compound & space group & functional & result \\
\hline
Hf4InB2P & P-6m2 & DFT-PBEsol & conventional cell volume (8 atoms) 136.8 Å³ \\
Rb$_2$SbBr$_6$ & Fm-3m & DFT-PBEsol & unit-cell volume 1198 Å³; number of atoms in the cell 36 \\
Zn$_3$Cu$_8$Sr$_3$ & Immm & DFT-r2SCAN & cell volume (28 atoms) 523.9 Å³ \\
In2SiGeO7 & Imma & r²SCAN+D3(BJ)-ATM & unit cell volume (Z = 4) 438.4 Å³ \\
Hf3TaN & Pm-3m & DFT-r2SCAN & unit-cell volume (5 atoms) 87.03 Å³; volume per atom 17.41 Å³ \\
LiNbO3-type OsLiO$_3$ & R3c & PET-OMAD-S (machine-learned potential) & conventional cell volume (hexagonal axes, Z = 6) 289.6 Å³ \\
SnHfSe$_4$ & P-4m2 & PET-OMat-S (machine-learned potential) & cell volume 154.1 Å³; number of atoms in the cell 6 \\
BiLaBa$_4$Se$_4$ & P4/nmm & DFT-PBE & unit-cell volume 737.8 Å³; number of formula units Z 2 \\
siderite (FeCO3) & R-3c & DFT-PBEsol & conventional cell volume (hexagonal axes) 280.4 Å³; number of atoms in the cell 30; volume per atom 9.346 Å³ \\
Rb$_{2}$LiAs$_{7}$ & R3 & HSEsol & unit cell volume (hexagonal axes, 30 atoms) 951.0 Å³ \\
InPdAu$_2$Cu & P3m1 & DFT-PBEsol & unit cell volume (Z = 1) 88.38 Å³; volume per atom 17.68 Å³ \\
TaSi & Pnma & PET-OMAD-S (machine-learned potential) & cell volume V (8 atoms) 120.3 Å³ \\